Crystal  Space group  System  Theory  NH$_3$ adsorption energy ΔE$_{ads}$ in the molecular state from r2SCAN [eV]
BaAlSi  P-6m2  (10-11) surface  r2SCAN meta-GGA  -0.66
(010) Ca1 In4 Ni1 surface  Cmcm  -  r2SCAN meta-GGA  -0.88